DFT results

| Compound | Space group | Functional | Remark | Result |
|---|---|---|---|---|
| Cu1 La1 Ni1 Sn2 | P4/nmm | DFT (r2SCAN) | - | lightness (L*) 72; color coordinate a* 0.00; CIELAB b* 3; C* 3 |
| Ba5 Sn4 | C2/m | DFT (r2SCAN) | metallic, and in good metals electrons carry most of the heat | K/μ 1.57; speed of longitudinal sound waves 3.08 km/s; transverse sound velocity 1.81 km/s; Debye-averaged speed of sound 2.00 km/s; Debye temperature (Θ_D) 173 K; κ_L,min 0.31 W/mK |
| ordered Sr0.8Ca0.2O | I4/m | r2SCAN0 | - | V/N 16.3 A^3/atom |
| ordered Hg0.5Cd0.5S | Pmn2_1 | r2SCAN+rVV10 | - | Cd–S nearest-neighbor distance 2.53 Å; Hg–S nearest-neighbor distance 2.55 Å |